First-principles data

Calculations on Ca4AlP [#13] with r2SCAN yield a Re εr at 633 nm wavelength of -0.01 and an imaginary permittivity ε″ at 633 nm of 7.8.